Simulation summary

Crystal; Space group; Case; Functional; Remark; Result
amorphous Al68P26Si6 oxide; -; -; r²SCAN with HSE06's shift; a learned potential made the glass; "calculated Tauc gap 6.493 eV; refractive index at 633 nm 1.592"
P4/nmm LiOH(001) on I4/mmm Ba2ZrS4(001); -; -; r²SCAN+rVV10; -; "work of separation 0.52 J/m²; shortest distance across 2.10 Å; interface dipole -1.10 eV"
KLaS₂(101̄4) (R3̄m) with a BeTe(110) (F4̄3m) overlayer; -; -; r²SCAN+rVV10; -; "work of separation 0.35 J/m²; shortest distance across 2.06 Å; interface dipole 0.83 eV"
NiPt₂F₈; C2/m; -; r²SCAN+U; -; distance to the next valence band of its spin 0.01 eV
wurtzite gallium(III) nitride; -; Al–C defect pair (Al_{Ga}–C_{Ga}); DFT-HSE06; -; "transition level above valence band (+2/+1) 0.20 eV; transition level below conduction band (+2/+1) 3.00 eV"
Y₄Fe₂InGe₄; C2/m; -; r²SCAN, with independent particles; -; "film's extinction coefficient k at 365 nm 2.44; film's refractive index n at 365 nm 2.74"
ordered Hf₀.₅Zr₄.₅Al; P4/mmm; -; DFT-r2SCAN; -; "colour CIELAB (L*) 81; colour CIELAB (a*) 0.00; colour CIELAB (b*) 3; colour CIELAB (C*) 3"
Y₂RuAgC; P4/mmm; -; MACE-MPA-0 (machine-learned potential); without LO-TO splitting; top optical phonon 666 cm⁻¹